anhydrite (anhydrous calcium sulfate), absolute temperature 600 K / r²SCAN / ω at 90% κ_ph accumulation (100 nm grains): 234 1/cm
rhombohedral Bi₃InS₆ [R3m], absolute temperature 300 K / r2SCAN+rVV10 / ω at 50% κ_ph accumulation (100 nm grains): 37 1/cm / ω at 90% κ_ph accumulation (100 nm grains): 163 1/cm
trigonal EuSnSbO₆ [P312], absolute temperature 600 K / r²SCAN / ω at 50% κ_ph accumulation (100 nm grains): 80 1/cm / ω at 90% κ_ph accumulation (100 nm grains): 279 1/cm
tetragonal yttrium(III) phosphate, absolute temperature 300 K / r²SCAN / ω at 50% κ_ph accumulation (100 nm grains): 118 1/cm / ω at 90% κ_ph accumulation (100 nm grains): 241 1/cm